Simulation summary

Ba7Sc(BO3)6 (R-3) by r2SCAN -> root-mean-square displacement of barium along the c axis at 298 K 0.100 Å, u_rms of Ba perpendicular to c at 298 K 0.105 Å, root-mean-square displacement of scandium along the c axis at 298 K 0.076 Å, u_rms of Sc perpendicular to c at 298 K 0.083 Å, root-mean-square displacement of boron along the c axis at 298 K 0.089 Å, u_rms of B perpendicular to c at 298 K 0.094 Å
In3AlN4 (Cm) by r2SCAN -> rms displacement of In along the a axis at 298 K 0.070 Å, rms displacement of In along the b axis at 298 K 0.069 Å, root-mean-square displacement of indium along the c axis at 298 K 0.069 Å, rms displacement of Al along the a axis at 298 K 0.065 Å, rms displacement of Al along the b axis at 298 K 0.068 Å, root-mean-square displacement of aluminum along the c axis at 298 K 0.065 Å
NiCuSb2 (P-3m1) by r2SCAN -> root-mean-square displacement of nickel along the c axis at 298 K 0.081 Å, u_rms of Ni perpendicular to c at 298 K 0.087 Å, root-mean-square displacement of copper along the c axis at 298 K 0.082 Å, u_rms of Cu perpendicular to c at 298 K 0.112 Å, root-mean-square displacement of antimony along the c axis at 298 K 0.086 Å, u_rms of Sb perpendicular to c at 298 K 0.081 Å
Cu2CdSiTe2Se2 (Fmm2) by r2SCAN+rVV10 -> rms displacement of Si along the a axis at 298 K 0.102 Å, rms displacement of Si along the b axis at 298 K 0.098 Å, root-mean-square displacement of silicon along the c axis at 298 K 0.099 Å, rms displacement of Te along the a axis at 298 K 0.115 Å, rms displacement of Te along the b axis at 298 K 0.103 Å, root-mean-square displacement of tellurium along the c axis at 298 K 0.109 Å
Hf2ZrC2 (R-3m) by r2SCAN -> root-mean-square displacement of hafnium along the c axis at 298 K 0.055 Å, u_rms of Hf perpendicular to c at 298 K 0.061 Å, root-mean-square displacement of zirconium along the c axis at 298 K 0.053 Å, u_rms of Zr perpendicular to c at 298 K 0.057 Å, root-mean-square displacement of carbon along the c axis at 298 K 0.067 Å, u_rms of C perpendicular to c at 298 K 0.067 Å
YWN3 (Ama2) by r2SCAN -> rms displacement of Y along the a axis at 298 K 0.064 Å, rms displacement of Y along the b axis at 298 K 0.098 Å, root-mean-square displacement of yttrium along the c axis at 298 K 0.081 Å, rms displacement of W along the a axis at 298 K 0.051 Å, rms displacement of W along the b axis at 298 K 0.056 Å, root-mean-square displacement of tungsten along the c axis at 298 K 0.062 Å
KZn4AsP2 (R-3m) by r2SCAN -> root-mean-square displacement of phosphorus along the c axis at 298 K 0.126 Å, u_rms of P perpendicular to c at 298 K 0.093 Å
Li2SrSnS4 (I-42m) by r2SCAN -> root-mean-square displacement of sulfur along the c axis at 298 K 0.122 Å, u_rms of S perpendicular to c at 298 K 0.105 Å